DFT (PBEsol) gives CoPd3 [P63/mmc] a cell volume V of 109.9 Å³ and a number of formula units Z of 2.

DFT (PBE) predicts that defect stannite zinc indium selenide [I-42m] has a cell volume V of 401.6 Å³ and a number of formula units Z of 2.

DFT (PBE) gives K2Pb2PSb [P3m1] a cell volume V (6 atoms) of 216.8 Å³ and a volume per atom of 36.13 Å³.

DFT (r2SCAN) predicts that Sc5CoSn3 [P63/mcm] has a cell volume V of 387.2 Å³ and a number of atoms in the cell of 18.

SOGGA11-X gives ytterbium dibromide [Pnnm] a cell volume V (Z = 2) of 194.4 Å³.

DFT (r2SCAN) gives Ir5B2P [I4/mcm] a cell volume V (32 atoms) of 406.1 Å³.

r2SCAN+D3(BJ) predicts that Sb4Se3Te3 [Cm] has a cell volume V of 600.1 Å³, a number of formula units Z of 2 and a volume per atom of 30.01 Å³.

DFT (PBEsol) gives Cd2ReC2 [Imm2] a cell volume V of 184.5 Å³, a number of atoms in the cell of 10 and a volume per atom of 18.45 Å³.

AM05 predicts that VNb2W3 [P4/mmm] has a cell volume V of 93.99 Å³, a number of formula units Z of 1 and a volume per atom of 15.67 Å³.

DFT (LDA) predicts that ZrSn2Se6 [C2/m] has a cell volume V of 441.3 Å³, a number of formula units Z of 2 and a volume per atom of 24.51 Å³.

PET-OMat-S (machine-learned potential) predicts that Fe4RhPd3 [P4/mmm] has a cell volume V (Z = 1) of 109.2 Å³.

optB86b-vdW predicts that carbon dioxide [Ima2] has a cell volume V (Z = 4) of 152.0 Å³.

MACE-MPA-0+D3(BJ) (machine-learned potential) gives InAlO3 [R3c] a cell volume V (hexagonal axes, 30 atoms) of 309.7 Å³.

DFT (r2SCAN) predicts that SrAsP2 [Cm] has a cell volume V of 374.6 Å³ and a number of formula units Z of 4.

r2SCANh gives Sm4GaSbS9 [Aea2] a cell volume V (120 atoms) of 2758 Å³.

r2SCAN+rVV10 gives aluminium a cell volume V (4 atoms) of 63.44 Å³.

DFT (r2SCAN) predicts that Na2FeSe2 [Ibam] has a cell volume V (20 atoms) of 460.2 Å³ and a volume per atom of 23.01 Å³.

HSE06+D3(BJ) predicts that zinc telluride [Pnma] has a cell volume V (Z = 4) of 218.6 Å³.

OFR2 predicts that CuAu-ordered InGaP2 has a cell volume V of 90.46 Å³ and a number of formula units Z of 1.

SevenNet-0 (machine-learned potential) predicts that YScGa6N8 [C2/m] has a cell volume V of 344.6 Å³ and a number of atoms in the cell of 32.

DFT (r2SCAN) gives Ca2FeO3Cl [P4/nmm] a cell volume V (Z = 2) of 200.8 Å³.

PET-OMat-S (machine-learned potential) gives HfTi2CN2 [P-3m1] a cell volume V of 63.59 Å³ and a number of atoms in the cell of 6.

PET-OMat-S (machine-learned potential) predicts that MAB phase Mo2AlB2 has a cell volume V (10 atoms) of 111.0 Å³.

DFT (r2SCAN) predicts that HfPtGa [F-43m] has a cell volume V of 235.4 Å³ and a number of atoms in the cell of 12.